DFT results

Q: What does MACE-MPA-0+D3(BJ) (machine-learned potential) give for AgZn₂I₅ [P1]?
A: The cell volume (8 atoms) is 286.5 Å³.

Q: What does MS2 give for B2 FeAl?
A: The cell volume is 23.48 Å³, the number of formula units Z is 1 and the volume per atom is 11.74 Å³.

Q: What does DFT-LDA give for BaRhCoP₂ [I4̄m2]?
A: The cell volume (10 atoms) is 178.0 Å³ and the volume per atom is 17.80 Å³.

Task: estimate the DFT (r2SCAN) result for Na₆SnO₅ [I4mm].
Answer: cell volume 313.2 Å³ and number of formula units Z 2

Q: What does DFT (r2SCAN) give for Ta₂V₂N₃ [Fmmm]?
A: The cell volume (Z = 4) is 301.4 Å³ and the volume per atom is 10.76 Å³.

Task: estimate the PET-OMat-S (machine-learned potential) result for B2 TiNi [Pm3̄m].
Answer: cell volume (2 atoms) 27.12 Å³

Q: What does DFT (r2SCAN) give for half-Heusler TiNiSn [F-43m]?
A: The cell volume (Z = 4) is 207.0 Å³.

Task: estimate the r2SCAN+D3(BJ) result for C₈H₄N₂ [P2₁/c].
Answer: cell volume (Z = 2) 306.7 Å³

Q: What does r2SCAN+D3(BJ)-ATM give for Ca₂MgCdO₄ [Cmmm]?
A: The cell volume is 197.9 Å³ and the number of atoms in the cell is 16.

Task: estimate the DFT-LDA result for CdSr2MnO5 [Immm] (remark: not the ground state).
Answer: cell volume (18 atoms) 231.0 Å³

Q: What does PET-OMat-S (machine-learned potential) give for In2AlP3 [P-3m1]?
A: The cell volume is 233.6 Å³ and the number of formula units Z is 2.

Task: estimate the r2SCAN+rVV10 result for InTe [P6₃/mmc].
Answer: cell volume 287.3 Å³ and number of formula units Z 4

Q: What does r2SCAN+rVV10 give for Mg₉Se₈I₂ [P3̄m1]?
A: The cell volume is 423.7 Å³ and the number of atoms in the cell is 19.

Task: estimate the DFT (r2SCAN) result for W₂Mo₂Mn [P4/nmm].
Answer: cell volume (80 atoms) 1249 Å³

Q: What does PW91 give for NiAs-type IrSn [P6₃/mmc]?
A: The cell volume (Z = 2) is 80.25 Å³ and the volume per atom is 20.06 Å³.

Q: What does r2SCAN+rVV10 give for Ba2Sr3Sb4 [P21/c]?
A: The cell volume is 665.6 Å³ and the number of atoms in the cell is 18.